{"formula": "Ti5Mo", "sg": "P-3m1", "xc": "EAM (force field)", "unit cell volume [Å³]": 104.7, "number of formula units Z": 1, "volume per atom [Å³]": 17.45}
{"formula": "TmCrGe", "sg": "No. 139", "xc": "r²SCAN", "unit cell volume [Å³]": 232.4, "number of atoms in the cell": 12}
{"formula": "SrMg6Al2", "sg": "No. 123", "xc": "HSE06", "unit cell volume [Å³]": 219.9, "number of atoms in the cell": 9}
{"formula": "HfZrSiSe6", "sg": "No. 156", "xc": "PBEsol", "volume of the unit cell [Å³]": 187.0, "number of atoms in the cell": 9, "volume per atom [Å³]": 20.77}